Hg3CdTe4 (Amm2) / r²SCAN / unit cell volume: 567.3 Å³ / number of formula units Z: 2
Ga2Sr2Te5 (Cc) / r²SCAN / cell volume V: 1264 Å³ / number of formula units Z: 4
MoTaB4 (P-6m2) / PBEsol / unit-cell volume (12 atoms): 111.9 Å³
Pt4Re (I4/m) / r²SCAN / volume of the unit cell: 150.0 Å³ / number of formula units Z: 2
Ni5Cu2Ga2 (C2/m) / r²SCAN / unit cell volume: 203.9 Å³ / number of formula units Z: 2
InCuNi2 (Fm-3m) / HSE06 / unit-cell volume (16 atoms): 209.3 Å³
NiCaSi3 (Cmmm) / r²SCAN / unit-cell volume (Z = 4): 333.4 Å³ / volume per atom: 16.67 Å³
Al2HfF8 (C2/m) / LDA / unit-cell volume: 278.1 Å³ / number of formula units Z: 2
LuHfRh2 (Fm-3m) / PBE / conventional cell volume (Z = 4): 291.5 Å³
Li3Ti3VO8 (C2/m) / r²SCAN+U / unit cell volume (Z = 2): 296.7 Å³ / volume per atom: 9.890 Å³
PtMgSrSi2 (F222) / PBEsol / unit cell volume (Z = 4): 378.4 Å³
TaTiSi3C5 (P3m1) / PBEsol / conventional cell volume (Z = 1): 115.9 Å³
SbPO2F6 (P-1) / r²SCAN+rVV10 / cell volume (20 atoms): 271.3 Å³ / volume per atom: 13.57 Å³
Li6O2Te (Pnma) / r²SCAN / unit cell volume (36 atoms): 461.5 Å³ / volume per atom: 12.82 Å³
CsTiBr3 (P63/mmc) / PBE / unit cell volume (10 atoms): 331.6 Å³
LaIr2 (Fd-3m) / r²SCAN+D3 / volume of the unit cell: 450.7 Å³ / number of atoms in the cell: 24